At the r²SCAN+rVV10 with HSE06 band edges level, CdZnTe2 (100) [zincblende (110)] deposited on BeO (10-10) shows a valence band step from BeO to CdZnTe2 of 3.49 eV and a conduction band step from BeO to CdZnTe2 of -4.58 eV.